ScZrRhPd (F-43m) | r²SCAN | volume of the conventional unit cell: 283.5 Å³ | number of formula units Z: 4
Hg2Sn3S8 (#12) | r2SCAN+rVV10 | volume of the conventional unit cell (26 atoms): 600.9 Å³ | volume per atom: 23.11 Å³
Rb2Zn3Te4 (C222) | r2SCAN+rVV10 | volume of the conventional unit cell: 570.1 Å³ | number of atoms in the cell: 18
SrScTi3SiN3 (#63) | r²SCAN | volume of the conventional unit cell (36 atoms): 535.7 Å³
In2AlN3 (#36) | HSE06 | volume of the conventional unit cell (24 atoms): 323.8 Å³
CsNaMg2As2 (#99) | PBEsol | volume of the conventional unit cell: 170.1 Å³ | number of formula units Z: 1
KAgC2 (#123) | PET-OMat-S (machine-learned potential) | volume of the conventional unit cell (4 atoms): 100.6 Å³ | volume per atom: 25.15 Å³
ordered Mg0.5Hg0.5Se0.75S0.25 (#6) | PBEsol | volume of the conventional unit cell (8 atoms): 212.7 Å³ | volume per atom: 26.59 Å³